DFT results

At the DFT (r2SCAN) level, B2F8LiTl (R-3, rhombohedral) shows a cell volume (hexagonal axes, Z = 3) of 458.3 Å³.
According to DFT (LDA), barium aluminum tantalate (Fm-3m, cubic) has a cell volume (40 atoms) of 490.7 Å³.
According to r2SCAN+rVV10, Ba3P4Rb6S16 (P-42m, tetragonal) has a unit cell volume of 830.8 Å³, a number of formula units Z of 1 and a volume per atom of 28.65 Å³.
At the hybrid DFT (HSE06) level, F8Hf7O10 (P2_1/m, monoclinic) shows a volume of the unit cell (Z = 2) of 675.5 Å³.
At the DFT (r2SCAN) level, tin molybdenum oxide (SnMoO4) (Pnma, orthorhombic) shows a volume of the unit cell (Z = 4) of 455.8 Å³ and a volume per atom of 18.99 Å³.
At the MEAM (force field) level, Mn3Fe4 intermetallic (R-3m, rhombohedral) shows a cell volume (hexagonal axes) of 252.1 Å³ and a number of atoms in the cell of 21.
According to hybrid DFT (HSE06), lanthanum nickel germanide (LaNiGe) (P-6m2, hexagonal) has a cell volume V (3 atoms) of 63.74 Å³ and a volume per atom of 21.25 Å³.
At the BEEF-vdW level, hafnium gallium carbide (Hf3GaC2) (P6_3/mmc, hexagonal) shows a volume of the conventional unit cell of 182.2 Å³ and a number of atoms in the cell of 12.
According to optB88-vdW, SrMgPt2Sn intermetallic (I-4m2, tetragonal) has a conventional cell volume of 225.6 Å³ and a number of atoms in the cell of 10.
According to r2SCAN+rVV10, yttrium iridium chloride (Y7Ir6Cl2) (I4/mmm, tetragonal) has a cell volume (30 atoms) of 611.1 Å³.
At the r2SCANh level, As12Be8P3SbSn8 (C2, monoclinic) shows a volume of the unit cell of 1405 Å³ and a number of formula units Z of 2.
At the hybrid DFT (HSE06) level, lanthanum indium oxide (P6_3/mmc, hexagonal) shows a unit cell volume of 156.2 Å³, a number of formula units Z of 2 and a volume per atom of 15.62 Å³.